Q: What does DFT (r2SCAN) give for orthorhombic BrPZn₂ (Pna2₁)?
A: The total spin moment is 0.00 μB per formula unit.

Q: What does DFT (r2SCAN) give for hexagonal CoFePb (P6₃/mmc) (remark: another spin order may be lower)?
A: The total magnetization is 4.21 μB per formula unit.

Task: estimate the rev-vdW-DF2 result for rhombohedral MnS₂ (manganese disulfide) (R-3m) (remark: other calculations of this phase find no net moment).
Answer: magnetic moment 2.78 μB/formula unit

Task: estimate the r²SCAN+rVV10 result for rhombohedral Lu₄ReTe₂ (R-3m).
Answer: total magnetic moment per formula unit 0.98 μB